{"compound": "CoNiBr4", "space_group": "#12", "system": "2D sheet, 2 layers", "method": "AM05", "maximum local spin moment [μ_B]": 2.409}
{"compound": "SbFeO2F2", "space_group": "C2/c", "system": "+1% biaxial strain in the (100) plane", "method": "PBEsol", "maximum local spin moment [μ_B]": 3.719, "energy relative to the unstrained structure [meV per atom]": 0.653, "average in-plane stress (σ_xx + σ_yy)/2 (tensile > 0) [GPa]": 1.194}
{"compound": "LaFeGa2O6", "space_group": "#121", "method": "r²SCAN", "maximum local spin moment [μ_B]": 4.038}
{"compound": "PdTi", "space_group": "#123", "system": "on the lattice of PdCd", "method": "LDA", "remark": "doubtful", "maximum local spin moment [μ_B]": 0.000}